| crystal | space group | system | method | surface energy [J/m^2] |
|---|---|---|---|---|
| Mn3Sn2(100) slab | Pnma, #62 | Sn-terminated, with MnSn beneath | r2SCAN | 1.06 |
| alpha-B | R-3m | (10-11) surface, ending in B over B and 2 B | r2SCAN | 2.49 |